tetragonal Au2Nb (space group No. 139) by r²SCAN → E_above_hull 22 meV atom⁻¹, E_coh per atom 4.57 eV per atom, N(EF) 0.61 per eV per atom, unenhanced Sommerfeld coefficient γ 4.32 mJ/(mol K²), density 15.43 g cm⁻³, formation enthalpy with spin-orbit coupling -0.173 eV per atom
hexagonal Mn12Lu2P7 (space group No. 174) by r²SCAN → E_above_hull 3 meV atom⁻¹, E_coh per atom 4.14 eV per atom, N(EF) 0.55 per eV per atom, unenhanced Sommerfeld coefficient γ 27.5 mJ/(mol K²), density 7.05 g cm⁻³
tetragonal GaRuCa (space group No. 129) by r²SCAN → E_above_hull 2 meV atom⁻¹, E_coh per atom 4.13 eV per atom, N(EF) 0.53 per eV per atom, unenhanced Sommerfeld coefficient γ 3.75 mJ/(mol K²), density 5.45 g cm⁻³
rhombohedral PtNi (space group No. 166), double counting: fixed, bands: pbesol, kelvin: 600 by PBEsol+DMFT at 600 K with a fixed double counting → magnetic-ion contribution to the states at the poorer edge of the DMFT gap (0 if there is no gap or a wide band sets it) 0.00 %, electronic heat capacity coefficient by DMFT 20.8 mJ/(mol K²) [observed: Pt0.5Ni0.5 (alloy, disordered fcc, Fm-3m): Sommerfeld coefficient 12.81 mJ/(mol K²) (polycrystal, disordered, low-temperature specific heat)]
tetragonal RuV2 (space group No. 139) by PET-OMAD-S (machine-learned potential) → lowest optical-branch frequency at the BZ center (negative for an imaginary mode) 194.0 1/cm, mean coefficient of linear thermal expansion at T = 300 K 6.679 ×10⁻⁶ K⁻¹, CTE perpendicular to c at 300 K 8.023 ×10⁻⁶ K⁻¹, linear expansion coefficient α∥c at 300 K 3.993 ×10⁻⁶ K⁻¹, Grüneisen parameter at 300 K 1.601, heat capacity at constant pressure (300 K) 68.40 J/(mol K)
TaVSe5 (space group P-1) by PBEsol+DMFT → Sommerfeld coefficient 14.630 mJ/(mol K²)
Cs2AgAuCl6 (space group I4/mmm) by r2SCAN+rVV10 → CV,m at 50 K 128 J/(mol K), CV,m at 100 K 189 J/(mol K), CV,m at 200 K 228 J/(mol K), CV,m at 298 K 239 J/(mol K), CV,m at 600 K 247 J/(mol K), CV,m at 1000 K 248 J/(mol K)
Ta3Mo2B6 (space group Cmmm) by r²SCAN → E_above_hull 8 meV atom⁻¹, E_coh per atom 7.28 eV per atom, N(EF) 0.37 per eV per atom, unenhanced Sommerfeld coefficient γ 9.6 mJ/(mol K²), density 11.72 g cm⁻³, formation enthalpy with spin-orbit coupling -0.711 eV per atom
HfNbCu (space group P4/nmm) by PBEsol+DMFT → Sommerfeld coefficient 6.093 mJ/(mol K²)
monoclinic SrSnP2O8 (space group No. 15) by r²SCAN → CV,m at 50 K 34 J/(mol K), CV,m at 100 K 86 J/(mol K), CV,m at 200 K 155 J/(mol K), CV,m at 298 K 198 J/(mol K), CV,m at 600 K 259 J/(mol K), CV,m at 1000 K 283 J/(mol K)
hexagonal Zn2Au3Y (space group No. 194) by r²SCAN → E_above_hull 10 meV atom⁻¹, E_coh per atom 3.46 eV per atom, N(EF) 0.32 per eV per atom, unenhanced Sommerfeld coefficient γ 4.50 mJ/(mol K²), density 12.12 g cm⁻³, formation enthalpy with spin-orbit coupling -0.585 eV per atom
orthorhombic ZnRh5Y6 (space group No. 71) by r²SCAN → E_above_hull 20 meV atom⁻¹, E_coh per atom 5.23 eV per atom, N(EF) 0.50 per eV per atom, unenhanced Sommerfeld coefficient γ 14.0 mJ/(mol K²), density 7.58 g cm⁻³
cubic ZnFe2W (space group No. 225) by r²SCAN → E_above_hull 134 meV atom⁻¹, E_coh per atom 4.57 eV per atom, N(EF) 0.28 per eV per atom, unenhanced Sommerfeld coefficient γ 2.68 mJ/(mol K²), density 11.57 g cm⁻³, formation enthalpy with spin-orbit coupling 0.133 eV per atom
tetragonal In3AgLa12 (space group No. 123) by r²SCAN → E_above_hull 38 meV atom⁻¹, E_coh per atom 3.87 eV per atom, N(EF) 1.16 per eV per atom, unenhanced Sommerfeld coefficient γ 43.8 mJ/(mol K²), density 6.80 g cm⁻³
LaRuAl (space group Pnma) by r²SCAN → E_above_hull 66 meV atom⁻¹, E_coh per atom 5.11 eV per atom, N(EF) 0.56 per eV per atom, unenhanced Sommerfeld coefficient γ 3.96 mJ/(mol K²), density 7.15 g cm⁻³
Ag2Po (space group P21/c) by r²SCAN → E_above_hull 7 meV atom⁻¹, E_coh per atom 2.64 eV per atom, N(EF) 0.06 per eV per atom, unenhanced Sommerfeld coefficient γ 0.42 mJ/(mol K²), density 9.65 g cm⁻³, formation enthalpy with spin-orbit coupling 0.047 eV per atom